compound; space group; system; functional; remark; dissociative adsorption barrier of gas-phase NH3 (r2SCAN) [eV]; r2SCAN activation energy for dissociation of adsorbed NH3 [eV]; DFT-r2SCAN transition-state energy for bond cleavage in NH3 [eV]; final-state energy for NH3 dissociation onto adjacent sites (r2SCAN) [eV]
Y5SiTe4; C2/m; (31-2) surface; r2SCAN; on (31−2), N next to Y, H to Si and Y; 0.04; 1.07; 0.039; -0.69